Within r2SCAN+rVV10, GaSb3SeTe5 [Pm] (remark: without LO-TO splitting) is found to have a highest-frequency Γ mode without LO–TO splitting of 187 cm⁻¹.

Within DFT (r2SCAN), CuAlSnS4 [Imma] is found to have a modulus of rigidity (G) of 45 GPa and an E of 114 GPa.

Cd6Te5Se [Cm] (+1.5% isotropic strain within the (010) plane) was studied in DFT-PBEsol, where its lowest ω_opt(Γ) (< 0 if imaginary) equals 26.58 cm⁻¹.

Within HSE06 with spin–orbit coupling, the Zn0.25Cd0.75Se/Zn0.125Mg0.875Se interface on Zn0.25Cd0.75Se(001) is found to have a CBO (second layer relative to the first layer) of 0.985 eV, a VBO (first layer relative to the second layer) of 0.679 eV, a computed E_g(first layer) of 1.54 eV and a computed E_g(second layer) of 3.20 eV.

Cr3FeP4 [Pm] was studied in DFT (r2SCAN), where its volume dependence of the magnetic moment, ∂ln m/∂ln V equals 1.52 and its B equals 111 GPa.

Within DFT (r2SCAN), BaCa2Ga2 [C2/m] is found to have a site-resolved magnetic moment (Ca) of 0.05 Bohr magnetons.

Within DFT (r2SCAN), Y2RuAu [P4/mmm] is found to have a perceptual lightness L* of 74, an a* value of 5, a CIELAB b* of 1 and a metric chroma C*_ab of 5.

Pd4AgAu3 [P2/m] was studied in DFT (r2SCAN) (remark: metallic, and in good metals electrons carry most of the heat), where its ratio of bulk modulus to shear modulus equals 3.72, its longitudinal sound velocity v_L equals 3.89 km/s, its transverse elastic wave velocity v_t equals 1.73 km/s, its average acoustic velocity equals 1.95 km/s, its characteristic Debye temperature Θ equals 230 K and its minimum lattice thermal conductivity κ_min equals 0.64 W/mK.

Cu2GaAl2 [Pmmn] was studied in DFT (r2SCAN), where its copper 3d density of states at the Fermi energy per eV per copper atom equals 0.052, its gallium 4s density of states at the Fermi energy per eV per gallium atom equals 0.063, its gallium 4p density of states at the Fermi energy per eV per gallium atom equals 0.18 and its aluminum 3p density of states at the Fermi energy per eV per aluminum atom equals 0.16.

Ta13Nb3 [Amm2] was studied in DFT (r2SCAN), where its reflectivity at 450 nm equals 44 %, its reflectivity at 550 nm equals 38 %, its reflectivity at 633 nm equals 52 % and its reflectivity at 650 nm equals 58 %.

Within r2SCAN+rVV10, Pm-3m AuZn(100) on I4/mmm Ba2HfS4(001) (remark: this method failed a lab check: work of separation) is found to have a work per unit area to separate the interface into two free surfaces of 1.00 J/m2.

Within HSE06+BSE, Cs2SiH6 [Fm-3m] (ε_[001] = +2%, uniaxial) is found to have a ground-state direct-exciton binding energy of 0.777 eV and a refractive index at 589 nm including excitonic effects of 1.944.

a R-3m CdCN2(01-12)/R-3m RbNdS2(10-14) junction was studied in r2SCAN+rVV10, where its work per unit area to separate the interface into two free surfaces equals 0.59 J/m2, its shortest interatomic distance across the interface equals 2.43 Å and its interface dipole equals 0.63 eV.

Hf2Pt3Ag [P4mm] was studied in DFT (r2SCAN), where its reflectivity at 450 nm equals 43 %, its reflectivity at 550 nm equals 39 %, its reflectivity at 633 nm equals 33 % and its reflectivity at 650 nm equals 32 %.

NiRhSn2 [Pmc2_1] was studied in DFT (r2SCAN), where its ⟨V_Bader⟩(Ni) equals 14.4 Å³, its ⟨V_Bader⟩(Rh) equals 18.8 Å³ and its ⟨V_Bader⟩(Sn) equals 18.8 Å³.

Within r2SCAN with spin–orbit coupling, electrons in Ba2GeSe4 [P21/m] is found to have a S at carrier concentration 1e+18 cm⁻³ and T = 900 K of -633 μV K⁻¹, a S at carrier concentration 1e+19 cm⁻³ and T = 900 K of -436 μV K⁻¹, a S at carrier concentration 1e+20 cm⁻³ and T = 900 K of -245 μV K⁻¹ and a S at carrier concentration 1e+21 cm⁻³ and T = 900 K of -80 μV K⁻¹.